First-principles data

[GGA-PBE] neodymium oxytelluride (Nd₂O₂Te) in No. 164 (remark: other calculations of this phase find no net moment): total magnetic moment = 6.01 μB/formula unit